First-principles data

formula & symmetry & theory & unit cell volume [Å³] & number of formula units Z & volume per atom [Å³] \\
\hline
Pb3SSeTe & I4mm & DFT-PBEsol & 353.0 & 2 & 29.41 \\